MgHgTe2 (magnesium mercury telluride) [P-4m2] by Hartree-Fock+SOC -> unit-cell volume 146.4 Å³, number of formula units Z 1
HfWGeSiO8 [P-1] by DFT (LDA) -> unit cell volume 119.7 Å³, number of formula units Z 1
CuGaSTe [I2_12_12_1] by PET-MAD-S 1.6 (machine-learned potential) -> cell volume V 363.7 Å³, number of formula units Z 4, volume per atom 22.73 Å³
In5AlP4Sb2 [P3m1] by MS1 -> conventional cell volume 334.0 Å³, number of formula units Z 1, volume per atom 27.84 Å³
Mg-Zr-Al compound MgZr6Al [P4/mmm] by DFT-r2SCAN -> unit cell volume (Z = 1) 173.6 Å³, volume per atom 21.70 Å³
SrRu2O4 (strontium ruthenium oxide) [P-1] by DFT-r2SCAN -> cell volume V 181.6 Å³, number of formula units Z 2
Ir4GeSi3 [R3] by PET-OMat-S (machine-learned potential) -> volume of the conventional unit cell (hexagonal axes) 335.2 Å³, number of atoms in the cell 24
Nb2CN [Imm2] by DFT-PBE -> unit cell volume 89.83 Å³, number of atoms in the cell 8
Mg-La-Ni-Sn compound MgLaNi2Sn2 [P-3m1] by MACE-MPA-0 (machine-learned potential) -> cell volume (6 atoms) 125.1 Å³, volume per atom 20.84 Å³
Fe2O(PO4) [I4_1md] by PBE0 -> unit-cell volume (32 atoms) 358.1 Å³
WMoP3N [Cm] by DFT-r2SCAN -> unit cell volume 159.6 Å³, number of formula units Z 2
Pb2TeSe [Pmmm] by GAM -> volume of the conventional unit cell 427.3 Å³, number of formula units Z 3, volume per atom 35.61 Å³
Ga2SeS [P-3m1] by rev-vdW-DF2 -> unit cell volume 186.9 Å³, number of formula units Z 2
KLaMgTeO6 [Pc] by DFT-r2SCAN -> unit-cell volume (20 atoms) 249.4 Å³, volume per atom 12.47 Å³
CaMgAsO4F [C2/c] by DFT-HSE06 -> cell volume 393.8 Å³, number of formula units Z 4
Re2C (rhenium carbide) [P6_3/mmc] by DFT-PBE -> volume of the conventional unit cell (Z = 2) 70.02 Å³, volume per atom 11.67 Å³
Ir6SnGe [P4/nbm] by DFT-PBEsol -> conventional cell volume 236.7 Å³, number of formula units Z 2
CsVTeO5 [P2_1/c] by r2SCAN+rVV10 -> unit cell volume 565.1 Å³, number of atoms in the cell 32
Cs4CaZn3F12 (cesium calcium zinc fluoride) [R-3m] by DFT-r2SCAN -> volume of the conventional unit cell (hexagonal axes, 60 atoms) 1024 Å³
CdPtSi (cadmium platinum silicide) [Pnma] by DFT-r2SCAN -> volume of the unit cell (12 atoms) 202.9 Å³
W3TaSi2C6 [P3m1] by DFT-HSE06 -> unit cell volume 144.8 Å³, number of formula units Z 1
Cs4HgP2 [R-3m] by DFT (LDA) -> unit cell volume (hexagonal axes) 855.5 Å³, number of formula units Z 3
RhTeBr [C2/m] by PET-OMat-S+D3(BJ) (machine-learned potential) -> cell volume 285.3 Å³, number of formula units Z 4
RbF2 (rubidium fluoride) [I4/mmm] by DFT-r2SCAN -> volume of the conventional unit cell 115.5 Å³, number of atoms in the cell 6
Hf-Pd-Ni compound Hf3PdNi2 [P4/mmm] by DFT-HSE06 -> unit cell volume (6 atoms) 100.3 Å³
ZrSi3O8 [C222] by SevenNet-l3i5+D3(BJ) (machine-learned potential) -> cell volume 240.9 Å³, number of formula units Z 2, volume per atom 10.04 Å³
In2ZrBr6 (indium zirconium bromide) [Fm-3m] by DFT-r2SCAN -> cell volume V (36 atoms) 1183 Å³, volume per atom 32.86 Å³
Ge4H8N2S2 [C2/c] by r2SCAN+rVV10+SOC -> conventional cell volume (64 atoms) 909.5 Å³
Mn-Pd-Pt-Zn compound MnPd2Pt2Zn3 [Pmmm] by DFT-PBEsol -> volume of the conventional unit cell 111.7 Å³, number of formula units Z 1
Cu2Ni5O8 (copper nickel oxide) [Immm] by DFT-r2SCAN -> unit cell volume (Z = 2) 285.0 Å³, volume per atom 9.500 Å³
Cs-Rb-Au-Bi compound Cs3Rb2AuBi2 [R-3m] by DFT-HSE06 -> conventional cell volume (hexagonal axes, 24 atoms) 1108 Å³
MgRuSi (magnesium ruthenium silicide) [P-62m] by DFT-r2SCAN -> cell volume 130.3 Å³, number of atoms in the cell 9